Crystal & Symmetry & Method & Remark & Result \\
\hline
Ti₈N₁₁ & C2/m & r²SCAN & - & magnetic moment 0.00 μB/formula unit \\
Mg₂Be₃CN₂ & P6₃/mmc & r²SCAN & - & net magnetic moment 0.00 μB/formula unit \\
FeMn2Sn & Fm-3m & revPBE & another spin order may be lower & net magnetic moment 8.17 μB per formula unit \\
Cs3ScGe3Cl12 & R3m & r²SCAN+rVV10 & - & magnetic moment per formula unit 0.00 μB \\
WCrSb₂ & P6̄m2 & rSCAN & not the ground state; doubtful: it relaxed to a cell whose proportions differ from the given one's by over 8% & net moment per formula unit 3.96 μB \\
V₂Pt₃S₅Se₅ & P3m1 & rev-vdW-DF2 & another spin order may be lower & magnetic moment per formula unit 2.28 μB \\
LaInN₂ & I4̄2d & HSE06 & - & magnetic moment 0.00 μB/formula unit \\
KCu₈Se₈ & P3̄m1 & r²SCAN+rVV10 & - & total spin moment 0.00 μB per formula unit \\
CaTeBrF & P222₁ & r²SCAN+rVV10 & - & total spin moment 0.00 μB per formula unit \\
Sc₅Co₂Pt & I4/mcm & r²SCAN & - & magnetic moment per formula unit 0.17 μB \\
PrBeSi & P63/mmc & PBE & 4f moments left out & total magnetic moment 0.00 μB/formula unit \\
L12 Ni₃Ge & Pm3̄m & r²SCAN+rVV10 & - & total magnetic moment 0.00 μB per formula unit \\
Ir₂Co₇Ni & P3m1 & r²SCAN & another spin order may be lower & magnetic moment per formula unit 14.39 μB \\
Sr₃Ga₂O₅Cl₂ & I4/mmm & r²SCAN & - & total magnetic moment 0.00 μB per formula unit \\
LiHf2N3 & P-3m1 & PBEsol & - & magnetic moment per formula unit 0.00 μB \\
Na₂N & Fmmm & rev-vdW-DF2 & - & magnetic moment 0.00 μB/formula unit \\
TiNb3S6 & P6322 & r²SCAN & - & total magnetic moment 0.00 μB per formula unit \\
CoRhAs & P6̄2m & r²SCAN & another spin order may be lower & total magnetization per formula unit 1.36 μ_B \\
Au₃SbS₃ & R3c & r²SCAN & - & total magnetic moment 0.00 μB/formula unit \\
Ba₂FeMoSe₆ & I4/m & r²SCAN+rVV10 & another spin order may be lower & magnetic moment 5.54 μB/formula unit \\
NbMoPt₆ & P4/mmm & r²SCAN+rVV10 & the magnetic order is undecided & magnetic moment 0.77 μB per formula unit \\
szomolnokite (FeSO4·H2O) & C2/c & LAK & in its own antiferromagnetic order & magnetic moment per formula unit 0.00 μB \\
chalcopyrite lithium indium disulfide & I4̄2d & r²SCAN & - & total spin moment per formula unit 0.00 μB \\
InSbO₂ & Imma & HSE06+D3 & - & total magnetic moment 0.00 μB/formula unit \\